Computed values

DFT-r2SCAN gives the O 1s core level of CaV2O5 (space group Pmmn) (reference: IrO2, in space group 136) an initial-state CLS of -0.95 eV and a final-state contribution to the CLS of 1.20 eV.
r2SCAN+rVV10 with HSE06 band edges gives interstitial Sb in LaSb3Te6 (space group P21/m) (remark: further charges may be stable) a ZPL energy for electron capture by the +3 charge state of 0.51 eV and a reorganization energy for electron capture by the q = +3 defect of 0.33 eV.
DFT-r2SCAN predicts that Ni5CuIn2 (space group Pbam) has a ⟨V$_{Bader}$⟩(Ni) of 12.3 Å3, a ⟨V$_{Bader}$⟩(Cu) of 12.1 Å3 and a ⟨V$_{Bader}$⟩(In) of 14.3 Å3.
r2SCAN+rVV10 gives triclinic C$_{16}$H$_{13}$NO$_{6}$W (space group No. 2) a per-atom electron population of the occupied C(2p) states of 2.6, a centroid of the occupied C 2p PDOS (E$_{VBM}$ = 0) of -5.11 eV, a per-atom electron population of the occupied O(2p) states of 4.4 and a centroid of the occupied O 2p PDOS (E$_{VBM}$ = 0) of -5.93 eV.